First-principles data

formula	space group	theory	remark	total spin moment [μB per formula unit]
monoclinic Ni$_{2}$PtPd	P2/m, #10	PBE	another spin order may be lower	2.13
orthorhombic Mn$_{3}$N	Amm2, #38	r²SCAN	-	0.00
rhombohedral HfPu$_{3}$Tl$_{3}$Te$_{8}$	R-3m, #166	r²SCAN+rVV10	-	0.00
rhombohedral Cr$_{2}$Mn$_{3}$Se$_{6}$	R-3, #148	r²SCAN	-	0.00
orthorhombic Zn$_{3}$Mn$_{2}$Sb$_{4}$	Cmce, #64	r²SCAN+rVV10	-	0.00
hexagonal AgCo	P-6m2, #187	PBEsol	another spin order may be lower	1.70
trigonal Co$_{9}$MnZrTm$_{5}$Si$_{2}$	P3m1, #156	r²SCAN	4f moments left out	7.84
Cr4Zn2CN	P-3m1	r²SCAN	-	0.00
cubic FeKF$_{3}$	Pm-3m, #221	PBE	other calculations of this phase find no net moment	4.0
rhombohedral Ag$_{5}$Pd$_{3}$	R-3m, #166	rev-vdW-DF2	-	0.00
RbMnAs3O9	P-6c2	r²SCAN	-	0.00
hexagonal TiP	P-6m2, #187	HISS	-	0.95